Calculated properties

According to r2SCAN+rVV10, In2AlSb3 [I-4m2] has a cell volume of 392.3 Å³ and a number of atoms in the cell of 12.

At the DFT (r2SCAN) level, La3GaN [Pm-3m] shows a conventional cell volume of 130.3 Å³ and a number of atoms in the cell of 5.

At the DFT (r2SCAN) level, the rhodium silicide RhSi<sub>2</sub> [Cmce] shows a cell volume of 346.6 Å³ and a number of atoms in the cell of 24.

According to hybrid DFT (HSE06), Fe4Ir4Mn4Al3Ga [P-43m] (remark: doubtful) has a unit cell volume of 224.3 Å³, a number of formula units Z of 1 and a volume per atom of 14.02 Å³.

At the DFT (r2SCAN) level, ordered Ga<sub>0.25</sub>Sc<sub>0.75</sub>N [C2/m] shows a conventional cell volume (16 atoms) of 176.1 Å³ and a volume per atom of 11.01 Å³.

According to HISS, L12 Ni<sub>3</sub>Sn has a unit cell volume of 49.18 Å³ and a number of formula units Z of 1.

According to DFT (r2SCAN), the lanthanum copper manganese oxide La<sub>2</sub>CuMnO<sub>6</sub> [I4/m] has a unit cell volume of 232.0 Å³ and a number of atoms in the cell of 20.

According to hybrid DFT (HSE06), the ruthenium germanide RuGe<sub>2</sub> [I4/mcm] has a cell volume of 183.3 Å³, a number of formula units Z of 4 and a volume per atom of 15.27 Å³.

According to r2SCAN+rVV10+SOC, the calcium zinc mercury arsenide Ca<sub>2</sub>ZnHgAs<sub>2</sub> [Cm] has a conventional cell volume of 285.0 Å³ and a number of atoms in the cell of 12.

At the r2SCAN+rVV10 level, the cesium palladium chromium sulfide Cs<sub>2</sub>PdCrS<sub>4</sub> [Fddd] shows a unit cell volume (Z = 8) of 1788 Å³.

At the SOGGA level, the magnesium vanadium selenide MgV<sub>2</sub>Se<sub>4</sub> [C2/m] shows a unit cell volume of 254.9 Å³ and a number of formula units Z of 2.

According to MACE-MPA-0 (machine-learned potential), Ca4 Co1 Ir1 Ru2 Sn8 [Cm] has a volume of the unit cell of 713.6 Å³ and a number of atoms in the cell of 32.

According to PET-MAD-S 1.6+D3(BJ) (machine-learned potential), Al4PAs3 [Pmm2] has a volume of the unit cell of 175.8 Å³, a number of atoms in the cell of 8 and a volume per atom of 21.98 Å³.

According to DFT-PBEsol, the Ba-Pd compound Ba<sub>2</sub>Pd [P4/mmm] has a cell volume (3 atoms) of 123.9 Å³ and a volume per atom of 41.31 Å³.

According to DFT (r2SCAN), As3 La1 P3 Y5 [Cm] has a volume of the conventional unit cell (24 atoms) of 591.4 Å³.

At the DFT-PBEsol level, As1 Au1 Se4 [C2/c] shows a volume of the conventional unit cell of 634.1 Å³ and a number of formula units Z of 4.

According to DFT (r2SCAN), the calcium silver silicide Ca<sub>7</sub>Ag<sub>4</sub>Si<sub>4</sub> [P-43m] has a unit cell volume (Z = 1) of 364.3 Å³.

According to r2SCAN+rVV10, Ba1 O5 Si2 [Pnma] has a unit-cell volume of 474.9 Å³ and a number of atoms in the cell of 32.

At the r2SCAN+rVV10 level, Bi1 Br1 H2 K6 [Pmn2<sub>1</sub>] shows a cell volume V (Z = 2) of 617.0 Å³.

According to DFT (r2SCAN), the indium tantalum oxide InTaO<sub>2</sub> [P2<sub>1</sub>/c] has a unit cell volume of 1244 Å³ and a number of formula units Z of 20.

According to r2SCAN+rVV10, the rubidium bismuth chloride Rb<sub>3</sub>Bi<sub>2</sub>Cl<sub>9</sub> [P321] has a unit-cell volume (Z = 1) of 450.5 Å³ and a volume per atom of 32.18 Å³.

According to r2SCAN+D3(BJ)-ATM, Ge2 O8 Sc1 Ta1 [I-4] has a cell volume V of 238.5 Å³, a number of atoms in the cell of 24 and a volume per atom of 9.939 Å³.

According to DFT (LDA), the indium gallium antimonide InGaSb<sub>2</sub> [P3m1] has a unit cell volume of 122.9 Å³ and a number of formula units Z of 1.

At the optB86b-vdW level, the potassium gold bismuth bromide KAuBiBr [P-3m1] shows a volume of the unit cell (8 atoms) of 333.2 Å³ and a volume per atom of 41.65 Å³.

At the DFT-PBEsol level, Ir4Sn3Pb5 [P-43m] shows a volume of the unit cell (12 atoms) of 275.5 Å³ and a volume per atom of 22.96 Å³.

According to DFT (r2SCAN), GdAl3 [P63/mmc] has a unit-cell volume of 159.3 Å³, a number of formula units Z of 2 and a volume per atom of 19.91 Å³.

At the DFT (r2SCAN) level, TaZrGe₂ [P4/mmm] shows a volume of the unit cell (4 atoms) of 76.09 Å³.

At the DFT-PBE level, the indium aluminum oxide InAlO<sub>3</sub> [R-3c] shows a volume of the conventional unit cell (hexagonal axes) of 310.6 Å³ and a number of formula units Z of 6.

At the HISS level, the Ag-Al compound AgAl<sub>7</sub> [Cmmm] shows a cell volume V of 262.0 Å³ and a number of formula units Z of 2.

At the WC level, ordered Ba<sub>0.8</sub>Sr<sub>0.2</sub>O [I4/mmm] shows a volume of the conventional unit cell (20 atoms) of 400.6 Å³.

At the PBE+D3(BJ) level, Ga3AlSb4 [Pm] shows a cell volume V of 234.9 Å³ and a number of formula units Z of 1.

At the DFT-PBEsol level, Cu5Co2PtNi6 [Cm] shows a unit cell volume (Z = 2) of 311.9 Å³.